DFT results

Formula; Space group; Functional; Remark; Result
HfTe; P-6m2; r²SCAN; -; unit cell volume (2 atoms) 46.88 Å³
BaGdCl5; C2/c; r²SCAN; -; unit cell volume (28 atoms) 732.5 Å³
Ba2InGaO4F2; I4/mmm; GGA-PBE; -; "unit cell volume 295.3 Å³; number of formula units Z 2"
AgHg2GaO4; I-42m; GGA-PBEsol; -; "unit cell volume 245.4 Å³; number of formula units Z 2"
FePt2; I41/amd; GGA-PBEsol; not the ground state; unit cell volume (24 atoms) 336.7 Å³
Mg3NF3; Pm-3m; r²SCAN+rVV10; -; "unit cell volume 73.78 Å³; number of atoms in the cell 7"
HgZn3Se3Te; R3m; Stillinger-Weber (force field); -; "unit cell volume (hexagonal axes) 608.8 Å³; number of formula units Z 3"
dhcp aluminium; -; PBEsol+D3(BJ); -; unit cell volume (4 atoms) 62.67 Å³
Al4SiC4; P63mc; HSE06; -; "unit cell volume 200.7 Å³; number of atoms in the cell 18"
TbNi2B6; Immm; GGA-PBEsol; -; "unit cell volume 159.5 Å³; number of atoms in the cell 18; volume per atom 8.860 Å³"
In2GeS; I-42d; r²SCAN+rVV10; -; "unit cell volume 438.6 Å³; number of formula units Z 4"
Li3MgPd2Si2; P-4m2; r²SCAN; -; "unit cell volume 108.9 Å³; number of formula units Z 1"